Calculated properties

At the r²SCAN level, K2MgWO2(PO4)2 [No. 1] shows a volume of the unit cell of 904.3 Å³ and a number of atoms in the cell of 64.